First-principles data

[r²SCAN] calcium protactinium hydride (Ca2PaH8) (Immm): current spin polarisation P = 98 %
[PET-MAD-S 1.6 (machine-learned potential)] InAl4NAs4 (R3m): lowest zone-center optical phonon frequency (negative if imaginary) = 45.97 cm-1
[r2SCAN + SOC] WMo3S8 (P-6m2) (remark: The undoped crystal's own electrons and holes change the coefficient by 10 μV/K or more up to 10¹⁸ per cm³ at 900 K, and the second set's often at heavier doping and lower temperature too. Those values hang on the gap, and on giving electrons and holes the same relaxation time. r2SCAN usually makes a gap too narrow): 600 K conductivity-to-relaxation-time ratio (undoped) = 0.00058 ×10¹⁸ per Ω m s, 900 K conductivity-to-relaxation-time ratio (undoped) = 0.024 ×10¹⁸ per Ω m s
[r²SCAN] NbFeIr intermetallic (Imma): magnitude of the Nb spin magnetic moment with spin-orbit coupling = 0.31 μ_B, magnitude of the Fe spin magnetic moment with spin-orbit coupling = 2.67 μ_B, total m_s (with SOC) = 2.30 μB per formula unit